Calculated properties

Compound, Space group, Method, Result, experiment
ZrNi₄, Imma, r2SCAN meta-GGA, energy above hull 68 meV/atom; cohesive energy 5.16 eV/atom; states at Fermi level 0.50 per eV per atom; unenhanced Sommerfeld coefficient 5.90 mJ/(mol K²); density 8.70 g/cm³, ZrNi4 (phase not stated): density 8.4 g/cm³
HfAgZn, P4/nmm, r2SCAN meta-GGA, energy above hull 76 meV/atom; cohesive energy 3.67 eV/atom; states at Fermi level 0.44 per eV per atom; unenhanced Sommerfeld coefficient 3.15 mJ/(mol K²); density 10.97 g/cm³; formation energy with spin-orbit coupling -0.104 eV/atom, -
CaRu2As2, I4/mmm, r2SCAN meta-GGA, energy above hull 0.0 meV/atom; cohesive energy 4.82 eV/atom; states at Fermi level 0.27 per eV per atom; unenhanced Sommerfeld coefficient 3.15 mJ/(mol K²); density 7.19 g/cm³, -
Zr₃RhAl₃, Cmcm, r2SCAN meta-GGA, energy above hull 69 meV/atom; cohesive energy 5.40 eV/atom; states at Fermi level 0.69 per eV per atom; unenhanced Sommerfeld coefficient 11.34 mJ/(mol K²); density 5.85 g/cm³, -
MoCuAl2, P4/mmm, r2SCAN meta-GGA, energy above hull 54 meV/atom; cohesive energy 4.44 eV/atom; states at Fermi level 0.29 per eV per atom; unenhanced Sommerfeld coefficient 2.68 mJ/(mol K²); density 6.35 g/cm³, -
CaPtGaAl₂, I4mm, r2SCAN meta-GGA, energy above hull 38 meV/atom; cohesive energy 4.38 eV/atom; states at Fermi level 0.37 per eV per atom; unenhanced Sommerfeld coefficient 4.35 mJ/(mol K²); density 6.21 g/cm³; formation energy with spin-orbit coupling -0.815 eV/atom, -
La4GeSe3, I4/mmm, r2SCAN+rVV10, energy above hull 0.0 meV/atom; cohesive energy 5.66 eV/atom; states at Fermi level 0.39 per eV per atom; unenhanced Sommerfeld coefficient 7.36 mJ/(mol K²); density 6.24 g/cm³, -
La₅Pd₂As, I4/mcm, r2SCAN meta-GGA, energy above hull 98 meV/atom; cohesive energy 4.64 eV/atom; states at Fermi level 1.06 per eV per atom; unenhanced Sommerfeld coefficient 20.00 mJ/(mol K²); density 7.25 g/cm³, -
Tl3CrSn2Te6, C2/m, r2SCAN+rVV10, energy above hull 18 meV/atom; cohesive energy 3.06 eV/atom; states at Fermi level 0.38 per eV per atom; unenhanced Sommerfeld coefficient 10.8 mJ/(mol K²); density 7.45 g/cm³; formation energy with spin-orbit coupling -0.304 eV/atom, -
Lu₅NiPb₃, P6₃/mcm, r2SCAN meta-GGA, energy above hull 12 meV/atom; cohesive energy 4.42 eV/atom; states at Fermi level 0.65 per eV per atom; unenhanced Sommerfeld coefficient 13.86 mJ/(mol K²); density 11.48 g/cm³; formation energy with spin-orbit coupling -0.572 eV/atom, -
MnTa2Se4, C2/m, r2SCAN meta-GGA, energy above hull 23 meV/atom; cohesive energy 5.08 eV/atom; states at Fermi level 0.28 per eV per atom; unenhanced Sommerfeld coefficient 4.62 mJ/(mol K²); density 8.58 g/cm³; formation energy with spin-orbit coupling -0.898 eV/atom, -
Ho₂Al₃Si₂, C2/m, r2SCAN meta-GGA, energy above hull 0.0 meV/atom; states at Fermi level 0.27 per eV per atom; unenhanced Sommerfeld coefficient 4.41 mJ/(mol K²); density 5.93 g/cm³, -
ScMg2Zn3, P-3m1, r2SCAN meta-GGA, energy above hull 23 meV/atom; cohesive energy 2.22 eV/atom; states at Fermi level 0.33 per eV per atom; unenhanced Sommerfeld coefficient 4.62 mJ/(mol K²); density 4.59 g/cm³, -
Ti₃MoGa, C2/m, r2SCAN meta-GGA, energy above hull 74 meV/atom; cohesive energy 4.77 eV/atom; states at Fermi level 0.73 per eV per atom; unenhanced Sommerfeld coefficient 8.60 mJ/(mol K²); density 6.38 g/cm³, -
Ta₄ZnC₂As, P6̄m2, r2SCAN meta-GGA, energy above hull 74 meV/atom; cohesive energy 6.95 eV/atom; states at Fermi level 0.35 per eV per atom; unenhanced Sommerfeld coefficient 6.56 mJ/(mol K²); density 12.97 g/cm³; formation energy with spin-orbit coupling -0.529 eV/atom, -
W2Ga3Al4, C2/m, r2SCAN meta-GGA, energy above hull 98 meV/atom; cohesive energy 4.37 eV/atom; states at Fermi level 0.25 per eV per atom; unenhanced Sommerfeld coefficient 5.22 mJ/(mol K²); density 8.41 g/cm³; formation energy with spin-orbit coupling -0.040 eV/atom, -
Pt₇Zn, Fm3̄m, r2SCAN meta-GGA, energy above hull 0.0 meV/atom; cohesive energy 5.36 eV/atom; states at Fermi level 1.16 per eV per atom; unenhanced Sommerfeld coefficient 21.76 mJ/(mol K²); density 19.75 g/cm³; formation energy with spin-orbit coupling -0.206 eV/atom, -
La₃Sc₄Ga₄, Immm, r2SCAN meta-GGA, energy above hull 48 meV/atom; cohesive energy 4.10 eV/atom; states at Fermi level 0.64 per eV per atom; unenhanced Sommerfeld coefficient 16.6 mJ/(mol K²); density 5.24 g/cm³, -
Ca3Ni, Pnma, r2SCAN meta-GGA, energy above hull 7 meV/atom; cohesive energy 2.78 eV/atom; states at Fermi level 0.69 per eV per atom; unenhanced Sommerfeld coefficient 6.56 mJ/(mol K²); density 2.30 g/cm³, -
Ti3Si4, Cmcm, r2SCAN meta-GGA, energy above hull 105 meV/atom; cohesive energy 5.26 eV/atom; states at Fermi level 0.48 per eV per atom; unenhanced Sommerfeld coefficient 7.91 mJ/(mol K²); density 4.15 g/cm³, -
LaHf₂N₃, P3̄m1, r2SCAN meta-GGA, energy above hull 0.0 meV/atom; cohesive energy 7.02 eV/atom; states at Fermi level 0.23 per eV per atom; unenhanced Sommerfeld coefficient 3.24 mJ/(mol K²); density 11.1 g/cm³; formation energy with spin-orbit coupling -1.842 eV/atom, -
Pd₃Pt, Pmm2, r2SCAN meta-GGA, energy above hull 42 meV/atom; cohesive energy 4.48 eV/atom; states at Fermi level 1.45 per eV per atom; unenhanced Sommerfeld coefficient 13.68 mJ/(mol K²); density 14.14 g/cm³; formation energy with spin-orbit coupling 0.010 eV/atom, -
V₁₅MoFe₄, P4/mmm, r2SCAN meta-GGA, energy above hull 24 meV/atom; cohesive energy 4.78 eV/atom; states at Fermi level 0.90 per eV per atom; unenhanced Sommerfeld coefficient 42.4 mJ/(mol K²); density 6.98 g/cm³, -
TmNi2Al3, P6/mmm, r2SCAN meta-GGA, energy above hull 0.0 meV/atom; states at Fermi level 0.35 per eV per atom; unenhanced Sommerfeld coefficient 4.98 mJ/(mol K²); density 6.62 g/cm³, -
Nb12Ga3Si, Pmmm, r2SCAN meta-GGA, energy above hull 63 meV/atom; cohesive energy 5.93 eV/atom; states at Fermi level 1.42 per eV per atom; unenhanced Sommerfeld coefficient 53.6 mJ/(mol K²); density 8.24 g/cm³, -
Ba₂Pd₂Ag, Immm, r2SCAN meta-GGA, energy above hull 14 meV/atom; cohesive energy 3.53 eV/atom; states at Fermi level 0.38 per eV per atom; unenhanced Sommerfeld coefficient 4.50 mJ/(mol K²); density 7.36 g/cm³, -
La3Zn2Ge2, Immm, r2SCAN meta-GGA, energy above hull 8 meV/atom; cohesive energy 3.98 eV/atom; states at Fermi level 0.43 per eV per atom; unenhanced Sommerfeld coefficient 7.07 mJ/(mol K²); density 6.44 g/cm³, -
Sc₂Pd₃Zn₂, C2/m, r2SCAN meta-GGA, energy above hull 43 meV/atom; cohesive energy 4.06 eV/atom; states at Fermi level 0.48 per eV per atom; unenhanced Sommerfeld coefficient 7.91 mJ/(mol K²); density 7.71 g/cm³, -
La₂Co₂SnGeC, Cm, r2SCAN meta-GGA, energy above hull 51 meV/atom; cohesive energy 5.08 eV/atom; states at Fermi level 0.56 per eV per atom; unenhanced Sommerfeld coefficient 9.17 mJ/(mol K²); density 7.26 g/cm³; formation energy with spin-orbit coupling -0.497 eV/atom, -
MgPtGa4, Cmcm, r2SCAN meta-GGA, energy above hull 46 meV/atom; cohesive energy 3.50 eV/atom; states at Fermi level 0.26 per eV per atom; unenhanced Sommerfeld coefficient 3.66 mJ/(mol K²); density 7.86 g/cm³; formation energy with spin-orbit coupling -0.373 eV/atom, -
Zr₆Zn₅Ga, Immm, r2SCAN meta-GGA, energy above hull 34 meV/atom; cohesive energy 4.05 eV/atom; states at Fermi level 0.53 per eV per atom; unenhanced Sommerfeld coefficient 15.0 mJ/(mol K²); density 7.09 g/cm³, -
Pd8CuAu3, P1, r2SCAN meta-GGA, energy above hull 18 meV/atom; cohesive energy 3.97 eV/atom; states at Fermi level 1.07 per eV per atom; unenhanced Sommerfeld coefficient 30.4 mJ/(mol K²); density 13.6 g/cm³; formation energy with spin-orbit coupling -0.066 eV/atom, -